DFT results

## ScMgRh5P2 (P4/mmm)
DFT (r2SCAN) results
average Bader charge of Sc: 1.74 e
average Bader charge of Mg: 1.62 e
average Bader charge of Rh: -0.59 e
average Bader charge of P: -0.21 e

## Eu₃PbN (Pm-3m)
r²SCAN+rVV10 results
ΔE_f: -1.03 eV per atom

## Mn₂Pd₉Te (P4/mmm)
DFT (r2SCAN) results
shear modulus G: 46.2 GPa
Young's modulus E: 126 GPa
Poisson's ratio ν: 0.37
crystal density: 10.7 g/cm3
bulk modulus (K): 156 GPa
universal anisotropy factor A_U: 0.59

## Ba₃Pt₇In₂ (R-3m)
DFT (r2SCAN) results
bulk modulus B: 104 GPa

## NiPdZn10 (Imm2)
DFT (r2SCAN) results
average distance from Ni to its 12 nearest neighbors: 2.636 Å

## wurtzite MgSe (P63mc), F on Se's site
r²SCAN+rVV10 with HSE06 band edges results
number of unpaired electrons in the +1 charge state: 0.00
number of unpaired electrons in the 0 charge state: 1
number of unpaired electrons in the -1 charge state: 0.00

## In₃AuSb₄ (I-42m)
DFT (PBEsol) results
lowest optical-branch frequency at the BZ center (negative for an imaginary mode): 34.63 cm⁻¹

## Na₃Np₂TiS₆ (C2/m)
r²SCAN shifted to the HSE06 gap results
index of refraction at 28° to the b-axis for a wavelength of 589 nm: 0.80
index of refraction at 589 nm along a principal axis tilted 28° from a: 2.09
refractive index n for 589 nm light polarised normal to (001): 2.27

## KErTe2 (R-3m)
r²SCAN+rVV10 results
shear modulus G: 21.3 GPa
Young's modulus E: 52.8 GPa
Poisson's ratio ν: 0.24
crystal density: 5.60 g/cm3
bulk modulus (K): 33.1 GPa
universal anisotropy factor A_U: 0.83

## PI₃ (P6₃)
r²SCAN+rVV10 results
electric field gradient V_zz at P: -6.51 ×10²¹ V/m²
asymmetry parameter of the electric field gradient at P: 0.00
electric field gradient V_zz at I: 89.8 ×10²¹ V/m²
asymmetry parameter of the electric field gradient at I: 0.09
I quadrupolar coupling magnitude: 1494 MHz
highest nuclear quadrupole resonance frequency of iodine: 447 MHz

## NiPdCuZn (F-43m)
DFT (r2SCAN) results
calculated VBM–CBM gap: 0.00 eV

## PtY/a-Al₂O₃
r²SCAN with HSE06 band edges results
remark: a learned potential made the glass; doubtful
Schottky barrier to the valence band: 4.93 eV